Calculated properties

formula, symmetry, method, remark, result
LaY2Al3O9, Cm, DFT-HSE06, -, cell volume V (30 atoms) 364.2 Å³
La2NbO5, C2/m, DFT-r2SCAN, -, cell volume V 498.6 Å³; number of atoms in the cell 32
Ta3CP2, R32, DFT-PBEsol, -, "cell volume V (hexagonal axes, Z = 3) 255.1 Å³; volume per atom 14.17 Å³"
Ag₂In₂GeSe₆, "Cc, no. 9", r²SCAN+rVV10, -, cell volume V (Z = 4) 1147 Å³; volume per atom 26.06 Å³
Ta2Pb, I4/mmm, vdW-DF3-opt1, -, cell volume V (Z = 2) 117.4 Å³; volume per atom 19.57 Å³
AuGeTe, "Pbcn, no. 60", r²SCAN+D4, -, cell volume V (24 atoms) 629.5 Å³
tetragonal TlInTe₂, "I4/mcm, no. 140", vdW-DF-cx, -, cell volume V (Z = 4) 507.4 Å³
LaPdBi, "P6₃/mmc, no. 194", r²SCAN+rVV10, -, cell volume V (Z = 2) 157.7 Å³
rhombohedral perovskite KNbO₃, -, MACE-MPA-0+D3(BJ) (machine-learned potential), -, cell volume V (hexagonal axes) 200.4 Å³; number of formula units Z 3
cooperite (PtS), -, DFT-PBEsol, -, cell volume V 73.23 Å³; number of formula units Z 2; volume per atom 18.31 Å³
As₂OS₂, "P4/nmm, no. 129", r²SCAN+D3(BJ), -, cell volume V 166.1 Å³; number of formula units Z 2
Sr₂Cu₃AuGa₄, "P4̄m2, no. 115", DFT-r2SCAN, -, cell volume V 193.7 Å³; number of atoms in the cell 10
KHfS₂, "R3̄m, no. 166", DFT-PBE, -, "cell volume V (hexagonal axes, Z = 3) 267.2 Å³"
Ge₃F₈, "P2₁/c, no. 14", DFT-HSE06, -, cell volume V (22 atoms) 328.9 Å³
Sc₃Re₂GeB₂, "Fmm2, no. 42", DFT-r2SCAN, -, cell volume V 933.8 Å³; number of atoms in the cell 64
CeIr₂B₂, "Fddd, no. 70", DFT-r2SCAN, -, cell volume V 602.4 Å³; number of atoms in the cell 40
PbHfO3, R-3, DFT-HSE06, doubtful: it relaxed to a cell whose proportions differ from the given one's by over 8%, "cell volume V (hexagonal axes, 30 atoms) 586.2 Å³"
Mg₂BeTeSe₂, "Imm2, no. 44", r²SCAN+rVV10, -, cell volume V 298.3 Å³; number of atoms in the cell 12; volume per atom 24.86 Å³
Ce₂AcCuN₄, "Cmcm, no. 63", DFT-r2SCAN, -, cell volume V 495.0 Å³; number of formula units Z 4
CsRbMg2Cl6, Fm-3m, DFT (LDA), -, cell volume V 950.7 Å³; number of formula units Z 4
BaAuSn₂Ge, "I4mm, no. 107", DFT (LDA), -, cell volume V (Z = 2) 252.5 Å³; volume per atom 25.25 Å³
Co2In3AgCu4, Amm2, DFT-r2SCAN, -, cell volume V (Z = 2) 308.9 Å³
TaNbN, "P4/nmm, no. 129", SevenNet-0 (machine-learned potential), -, cell volume V (Z = 2) 80.39 Å³
LiBaScP₂, "I4̄m2, no. 119", MACE-MPA-0 (machine-learned potential), -, cell volume V 234.5 Å³; number of formula units Z 2; volume per atom 23.45 Å³